Compound	Symmetry	System	Functional	Remark	Result
monoclinic GeAs2O4	P2_1/c	O vacancy (VO), Wyck. 4e, frac. coords 0.46 0.11 0.75, defect's lowest-energy growth limit	r2SCAN with HSE06 band edges	further charges may be stable	formation energy with Fermi level at valence band top (charge +2) -0.91 eV; formation energy with Fermi level at valence band top (charge +1) 0.37 eV; formation energy with Fermi level at valence band top (charge 0) 0.98 eV
Cd2Hg2ZnS5	I-4m2	-	SevenNet-l3i5+D3(BJ) (machine-learned potential)	-	bulk modulus 60 GPa
Ba2PdPt4In3	P-4m2	-	r²SCAN	-	field gradient Vzz (Ba) -0.90 ×10²¹ V/m²; field gradient's asymmetry (Ba) 0.83; quadrupole coupling size (Ba) 5.16 MHz; highest NQR line (Ba) 2.86 MHz; field gradient's asymmetry (Pd) 0.00
hexagonal Mg5Ga6	P6_3/mcm	-	r²SCAN	-	colour CIELAB (L*) 89; colour CIELAB (a*) -2; colour CIELAB (b*) 0.00; colour CIELAB (C*) 2
triclinic Hf3SnO8	P-1	-	HSE06	-	computed least direct gap 5.05 eV
cubic CuV2Se4	Fd-3m	-	r²SCAN	-	volume 20.1 Å³ per atom
trigonal HfSn2O6	P-31m	[0001] axis strained uniaxially by +1.2%	N12	-	computed smallest direct gap 3.184 eV
monoclinic KTl2UCl6	C2/m	-	r2SCAN+U	-	mean electron mass 0.68 electron masses
As9Se91 glass	-	-	r2SCAN with HSE06's shift	a learned potential made the glass	refractive index at 1550 nm 2.638
orthorhombic Cd3Zn2STe4	Imm2	-	HSE06	doubtful: it includes the strain energy of another functional's geometry	energy of formation -0.62 eV per atom
pyrochlore europium hafnate	-	-	r²SCAN	-	magnetisation 0.95 T
hexagonal gadolinium disilicide	P6/mmm	-	r²SCAN	-	nearest neighbours (Si–Si) 2.34 Å; nearest neighbours (Gd–Si) 3.10 Å